Computed values

According to GFN1-xTB (tight binding), GaB₄N₃P₂ (space group R3m, No. 160) has a volume of the conventional unit cell (hexagonal axes, Z = 3) of 290.2 Å³. At the MACE-MPA-0 (machine-learned potential) level, KLaSn₂O₆ (space group I4̄2m, No. 121) shows a conventional cell volume (20 atoms) of 272.9 Å³ and a volume per atom of 13.64 Å³. At the r²SCAN level, Mn₂RhGe (space group P4/mmm, No. 123) shows a unit-cell volume (Z = 1) of 56.28 Å³. According to r²SCAN, Pb₆S₅Se (space group C2/m, No. 12) has a conventional cell volume (24 atoms) of 652.6 Å³ and a volume per atom of 27.19 Å³. At the BLYP level, Li₂SnF₆ (space group P3̄1m, No. 162) shows a volume of the unit cell of 106.5 Å³ and a number of formula units Z of 1. At the PET-OMAD-S (machine-learned potential) level, Al₂AsSb (space group P4/mmm, No. 123) shows a unit cell volume of 82.68 Å³ and a number of formula units Z of 1. At the r²SCAN level, KAcSiO4 (space group Pnma) shows a cell volume V of 411.9 Å³ and a number of formula units Z of 4. At the PET-MAD-S 1.6 (machine-learned potential) level, Cs₂AgSbCl₆ (space group P4/mmm, No. 123) shows a unit cell volume (10 atoms) of 314.8 Å³.